Computed values

At the rev-vdW-DF2 level, MoWP2I2 (Pmc21) shows a cell volume V of 265.8 Å³ and a number of atoms in the cell of 12.

According to r²SCAN, intermetallic YPtCu4 (F-43m) has a cell volume V (24 atoms) of 343.0 Å³.

At the r²SCAN level, intermetallic MoRu4Al3 (P4/mmm) shows a cell volume V (8 atoms) of 109.1 Å³.

According to GGA-PBEsol, intermetallic TaAg (P4/mmm) has a cell volume V of 33.80 Å³ and a number of atoms in the cell of 2.